GGA-PBE predicts that cubic Al3Ni2Ge (Fd-3m) has a cell volume V of 1335 Å³, a number of atoms in the cell of 96 and a volume per atom of 13.91 Å³.
HSE predicts that orthorhombic AgSbS2 (Pnma) has a volume of the unit cell of 385.0 Å³, a number of atoms in the cell of 16 and a volume per atom of 24.06 Å³.
r²SCAN+rVV10 predicts that monoclinic Cr3Mo2C2 (C2/m) has a volume of the unit cell of 145.2 Å³, a number of formula units Z of 2 and a volume per atom of 10.37 Å³.
r²SCAN+U predicts that rhombohedral TaCrMn2O6 (R32) has a cell volume V (hexagonal axes, Z = 6) of 669.6 Å³.
Stillinger-Weber (force field) predicts that orthorhombic HgCdSe2 (Pmn21) has a unit cell volume of 223.3 Å³ and a number of atoms in the cell of 8.
r²SCAN+U gives monoclinic CuCoO5As (C2/c) a volume of the unit cell (32 atoms) of 372.5 Å³.
r²SCAN gives monoclinic W3HfN4 (C2/m) a conventional cell volume (Z = 2) of 168.3 Å³.
PBE+D3 gives CuPt-ordered InGaSb2 (R3m) a unit-cell volume (hexagonal axes) of 395.0 Å³ and a number of formula units Z of 3.
SevenNet-l3i5 (machine-learned potential) predicts that monoclinic Ni3CoFe8 (C2/m) has a unit-cell volume (Z = 2) of 279.7 Å³ and a volume per atom of 11.65 Å³.
r²SCAN+SOC gives orthorhombic MoNbB2 (Pmc21) a unit cell volume of 86.81 Å³ and a number of atoms in the cell of 8.
r²SCAN+D3(BJ) predicts that TaS2 (R-3m) has a unit cell volume (hexagonal axes) of 177.7 Å³ and a number of atoms in the cell of 9.
r²SCAN gives orthorhombic Sc4C (Cmce) a unit cell volume (20 atoms) of 414.6 Å³.
GGA-PBE gives monoclinic Al2Ga2NAs3 (Pm) a conventional cell volume of 162.5 Å³ and a number of atoms in the cell of 8.
GGA-PBEsol gives tetragonal MnNa4K2Cl8 (I4/mmm) a cell volume (Z = 2) of 788.2 Å³ and a volume per atom of 26.27 Å³.
BEEF-vdW gives tetragonal In5P4Sb (I-4m2) a unit cell volume (20 atoms) of 573.6 Å³.
HSE predicts that monoclinic Zr3Ga4O12 (C2/m) has a unit cell volume (Z = 2) of 463.2 Å³.